DFT results

[r2SCAN with HSE06 band edges] Ag6W3O20Te4 (space group C2/c), Gd dopant on an Ag site (GdAg), Wyckoff site 8f, x = 0.11, y = 0.15, z = 0.7: unpaired electrons outside 4f shells (charge +2) = 0.00, unpaired electrons outside 4f shells (charge +1) = 1
[r2SCAN with HSE06 band edges] BeSnP2 (space group I-42d), Pr on Sn's site (remark: further charges may be stable): unpaired electrons outside 4f shells (charge 0) = 1, unpaired electrons outside 4f shells (charge -1) = 0.00